First-principles data

We ran r2SCAN+rVV10 on F3NO [R3m] and found that its unit cell volume (hexagonal axes, 15 atoms) is 200.7 Å³. We ran MACE-MPA-0 (machine-learned potential) on Ca2OSe [P4/mmm] and found that its unit cell volume (4 atoms) is 83.48 Å³ and its volume per atom is 20.87 Å³. When Al2InN3 [Cmc21] is calculated with r2SCAN+D3(BJ), the unit cell volume is 282.1 Å³ and the number of formula units Z is 4. We ran r²SCAN on Li4Mo3O11 [C2] and found that its unit cell volume (36 atoms) is 544.3 Å³ and its volume per atom is 15.12 Å³.